Computed values

According to DFT (r2SCAN), Sn2NiHf6 [No. 189] has a mean Bader basin volume (Hf) of 18.1 Å³, a mean Bader basin volume (Ni) of 20.5 Å³ and a mean Bader basin volume (Sn) of 28.4 Å³. According to DFT (r2SCAN), the (001) surface of La3GaOS5 [Pnma] (ending in S over GaS) has a surface energy of 0.48 J/m². At the DFT (r2SCAN) level, InTi4C2(130) [No. 63] shows a surface energy of 1.75 J/m². At the r²SCAN+rVV10 level, glassy SiBC:H (10 at.% Si, 42 at.% B, 41 at.% C and 7 at.% H, 2.721 g/cm3) (remark: a learned potential made the glass; the glass is under strong stress) shows a pressure of 12.4 GPa. According to DFT (r2SCAN), RuAlO4 [No. 14] (at 600 K) has a lattice thermal conductivity of 11 W/(m K), an isotopically pure lattice thermal conductivity of 11 W/(m K), a lattice thermal conductivity in 100 nm grains of 8.1 W/(m K), a lattice thermal diffusivity of 3.0 mm²/s, an isochoric heat capacity of 3.82 MJ/(m³ K) and a heat capacity weighted anharmonic linewidth percent of frequency of 2.3. According to HSE06+D3(BJ), HfMo3S5Te3 [P3m1] has a net magnetic moment of 0.07 μB per atom. According to DFT (r2SCAN), AuRh3Ge4 [No. 6] has a shear modulus of 70.8 GPa, a Young's modulus of 184 GPa, a Poisson ratio of 0.30, a density of 10.4 g/cm³, a hydrostatic bulk modulus of 153 GPa and a universal anisotropy index of 0.36. At the hybrid DFT (HSE06) level, CsPdP2O7 [C2] shows a calculated band gap of 2.41 eV. At the r²SCAN+rVV10 level, SrBr2·6H2O [No. 150] shows a bulk over shear modulus of 2.43, a longitudinal sound speed of 3.81 km/s, a transverse sound speed of 1.96 km/s, a mean sound speed of 2.20 km/s, a Debye temperature of 293 K and a minimum lattice thermal conductivity of 0.86 W/(m K). At the r²SCAN+U shifted to the HSE06 gap level, TiNaCl2F2 [No. 15] shows a refractive index at long wavelengths of 1.64, an electronic permittivity of 2.70, a refractive index at 589 nm of 1.67, a birefringence at long wavelengths of 0.060, a birefringence at 589 nm of 0.072 and a Abbe number of 33. At the r²SCAN+rVV10 with HSE06 band edges level, F-43m NbRuSb(100) on I4/mcm SrS2(001) shows a valence offset (film less substrate) of -0.16 eV and a conduction offset (film less substrate) of -1.54 eV. According to DFT (r2SCAN), Ti2WGa [P4/mmm] has a mean interband ε2 from 800 to 2500 nm of 24. At the DFT (r2SCAN) level, a RhSi contact to AlGaAs2 (110) shows an interface energy of 1.23 J/m². At the DFT (r2SCAN) level, Nb2CuCS2 [P3m1] (at 5 GPa) shows a lowest optical phonon at the zone centre (negative if imaginary) of 98.25 cm⁻¹. According to hybrid DFT (HSE06), MnTeO3 [No. 62] has a sizes of the largest moments within atomic spheres (Mn) of 4.27 μB. At the DFT (r2SCAN) level, Fe2Sb3Se [No. 6] shows a plasma frequency of 2.53 eV, a rms Fermi velocity of 3.69 ×10⁵ m/s, a resistivity times mean free path of 30.7 ×10⁻¹⁶ Ω m², a lowest plasma frequency of 1.71 eV, a highest plasma frequency of 3.66 eV and a resistivity times mean free path along best axis of 15.8 ×10⁻¹⁶ Ω m². At the DFT (r2SCAN) level, InNbO3 [Fd-3m] shows a formation energy of -2.28 eV per atom. At the r²SCAN+SOC level, Zn substituting for In in InVSe2 [P-6m2] (1 in 9) (remark: doubtful: it includes the strain energy of another functional's geometry) shows a substitution energy of 0.72 eV. According to r²SCAN+rVV10, a neutral Bi-site vacancy in BiSbTe3 [No. 10] (Bi-rich) has a unrelaxed formation energy of 1.99 eV. According to DFT (r2SCAN), CoMnTiGe [No. 216] (at 300 K) has a lattice thermal conductivity of 33 W/(m K), an isotopically pure lattice thermal conductivity of 38 W/(m K), a lattice thermal conductivity in 100 nm grains of 23 W/(m K), a lattice thermal diffusivity of 11 mm²/s, an isochoric heat capacity of 3.08 MJ/(m³ K) and a heat capacity weighted anharmonic linewidth percent of frequency of 0.22. According to DFT (r2SCAN), Ni2PaThAs2 [No. 164] has a states at Fermi level with spin-orbit coupling of 0.74 per eV per atom. At the hybrid DFT (HSE06) level, W3Se2S4 [No. 187] shows an electronic permittivity of 10.2, a refractive index of 3.19, a birefringence of 1.385, a reflectance below the gap of 0.274 and an electronic polarisability of 31.6 Å³ per formula unit. At the ensemble Monte Carlo (on r²SCAN's valleys corrected by HSE06) level, chalcopyrite SnMgAs2 shows a maximum drift velocity of electrons of 1.96 10⁷ cm/s, a mean velocity of electrons over their first 50 nm at 100 kV/cm of 4.49 10⁷ cm/s and a drift velocity of electrons at 100 kV/cm of 0.52 10⁷ cm/s. At the DFT (r2SCAN) level, Cr2DyGe2 [No. 139] shows an absorption of a small sphere in water (400 to 700 nm) of 12 μm²/μm³ and an absorption of a small sphere in water (700 to 1350 nm) of 6.0 μm²/μm³.